First-principles data

formula & space group & method & result \\
\hline
AgCuHgZnBr6 & C2 & r2SCANh & unit cell volume 1146 Å³; number of formula units Z 4; volume per atom 28.66 Å³ \\
SiPb & I-4m2 & DFT-PBEsol & cell volume V (Z = 2) 93.25 Å³ \\
LuInO3 & P63cm & hybrid DFT (HSE06) & volume of the unit cell 406.8 Å³; number of atoms in the cell 30 \\
silicon(IV) selenide (SiSe2) & I-42d & PET-OMat-S (machine-learned potential) & conventional cell volume 333.8 Å³; number of formula units Z 4 \\
Ir4Zn3Sn & I4/mmm & DFT (r2SCAN) & unit cell volume (Z = 2) 229.6 Å³ \\
La3YAl4O12 & Im-3m & DFT-PBE & unit cell volume (Z = 2) 434.4 Å³; volume per atom 10.86 Å³ \\
Cu6Ge5O14(SO4) & P1 & r2SCAN+U & cell volume V 519.0 Å³; number of formula units Z 1; volume per atom 17.30 Å³ \\
Nd3AlO6 & Cmc21 & HSE06+D3 & unit-cell volume 571.2 Å³; number of formula units Z 4 \\